Calculated properties

| compound | space group | case | functional | remark | density of states N(E) averaged over approximately EF ± 0.4 eV [states/eV per atom] |
|---|---|---|---|---|---|
| monoclinic ordered Sn0.375Ge0.5625Si0.0625 | Cm, monoclinic | neutral V_Sn defect (site 6 of 6), 32-atom supercell | LDA | doubtful: a label or description may not fit the structure that was computed | 0.227 |